First-principles data

Task: estimate the DFT-r2SCAN result for the (111) surface of tetragonal beryllium diphosphide (BeP2) (space group P4_12_12, No. 92) (BeP2 termination above 3 P, from the bulk band edges).
Answer: surface EA 4.30 eV